DFT results

NaHgI in P4/nmm
functional: r2SCAN+rVV10
volume of the conventional unit cell: 188.5 Å³
number of atoms in the cell: 6
volume per atom: 31.42 Å³

PbSe2 in Pnnm
functional: MACE-MPA-0 (machine-learned potential)
volume of the conventional unit cell: 195.0 Å³
number of formula units Z: 2
volume per atom: 32.50 Å³

Cu4CoS4 in I-42m
functional: r²SCAN
volume of the conventional unit cell (Z = 2): 295.0 Å³

Ta4ZrRh in P4/mmm
functional: HISS
volume of the conventional unit cell (Z = 1): 107.7 Å³
volume per atom: 17.95 Å³

TiSiO4 in F-43m
functional: PBEsol+U
volume of the conventional unit cell: 493.3 Å³
number of atoms in the cell: 24

NbW3Mo in Fmm2
functional: GGA-PBEsol
volume of the conventional unit cell (20 atoms): 318.7 Å³
volume per atom: 15.93 Å³

ilmenite-type MnGeO3 in R-3
functional: GGA-PBEsol
volume of the conventional unit cell (hexagonal axes): 313.9 Å³
number of atoms in the cell: 30

Li2InO2F in P-3m1
functional: LDA
volume of the conventional unit cell (6 atoms): 58.50 Å³

Se in P3121
functional: LDA
volume of the conventional unit cell: 68.60 Å³
number of atoms in the cell: 3
volume per atom: 22.87 Å³

HgAl2O4 in Fd-3m
functional: r2SCAN+rVV10
volume of the conventional unit cell: 600.9 Å³
number of atoms in the cell: 56

spinel CdAl2O4 in Fd-3m
functional: SevenNet-0 (machine-learned potential)
volume of the conventional unit cell (56 atoms): 607.9 Å³

MgMn6Al2GaAs3 in P-6m2
functional: GGA-PBE
volume of the conventional unit cell (13 atoms): 187.7 Å³